First-principles data

r2SCAN run on Nb₃Al₃Si₂C₄ (P-3m1) finished: density of electronic states g(E) within roughly 0.4 eV on either side of the Fermi level = 0.303 states/eV per atom
HISS run on Sc₄ZrTi₃In₄ (C2/m) (remark: doubtful: the cell isn't fully relaxed) finished: density of electronic states g(E) within roughly 0.4 eV on either side of the Fermi level = 0.285 states/eV per atom, spin polarization around the Fermi energy = 16.02 %, maximum spin magnetic moment on a single atom = 1.948 μB, mixing energy relative to ScZrIn and ScTiIn in the P63/mmc structure = -6.299 meV/atom
BLYP run on Ca₂PdAuP₂ (Amm2) (remark: doubtful) finished: density of electronic states g(E) within roughly 0.4 eV on either side of the Fermi level = 0.284 states/eV per atom
PBEsol run on L10 IrMn (P4/mmm), +5.4% shear strain between [110] and [001] finished: density of electronic states g(E) within roughly 0.4 eV on either side of the Fermi level = 0.986 states/eV per atom, max. Γ phonon freq. (computed cell) = 301.1 1/cm, maximum spin magnetic moment on a single atom = 2.015 μB, elastic strain energy = 27.55 meV/atom, shearing stress (τ) = 12.86 GPa
TASK run on In₂Al₂N₃P (Pm), neutral Al vacancy (VAl) (next to 3 N and 1 P), 32-atom cell finished: density of electronic states g(E) within roughly 0.4 eV on either side of the Fermi level = 0.235 states/eV per atom
PBEsol run on CrWB8 (Pmn21), 2 + 2 superlattice finished: density of electronic states g(E) within roughly 0.4 eV on either side of the Fermi level = 0.120 states/eV per atom
PBEsol run on Zr₂CoS₄ (Cm), P at the S position (PS) (site 4 of 4), 25% P finished: density of electronic states g(E) within roughly 0.4 eV on either side of the Fermi level = 0.613 states/eV per atom, net μ_spin per cell = 0.000 μB, maximum spin magnetic moment on a single atom = 0.000 μB
PBEsol run on Sr₂TaNbO₆ (P4/mmm) finished: density of electronic states g(E) within roughly 0.4 eV on either side of the Fermi level = 0.227 states/eV per atom